With r2SCAN+rVV10, we obtain for orthorhombic Sr2Sn(001) on rhombohedral Ba3As2O8(01-12) a separation work of 0.787 J/m², a minimum atom–atom distance between film and substrate of 2.45 angstrom and an interfacial dipole energy of 1.03 eV.
Calculations on monoclinic bismuth vanadate (010) on rhombohedral Bi2GeTe4(0001) with r2SCAN+rVV10 yield a separation work of 0.318 J/m², a minimum atom–atom distance between film and substrate of 3.11 angstrom and an interfacial dipole energy of 0.247 eV.
With r2SCAN+rVV10, we obtain for the titanium(0001)/zinc fluoride (100) interface (remark: the interface didn't stay intact; this method failed its lab check) an ideal work of separation (W_sep) of 3.27 J/m², a work of adhesion (limited to the metal's work of cohesion) of 3.27 J/m² and an equilibrium contact angle of 69 degrees.
With r2SCAN+rVV10, we obtain for orthorhombic Bi2TeO6(110) on orthorhombic barium iodide (001) a separation work of 0.619 J/m², a minimum atom–atom distance between film and substrate of 2.50 angstrom and an interfacial dipole energy of -0.146 eV.